Computed values

* monoclinic SbNS2F6 (#12): BSE on r2SCAN F K-edge linear dichroism 2.63 Mb, Bethe-Salpeter exciton binding energy Eb of the first F 1s absorption peak 2.3 eV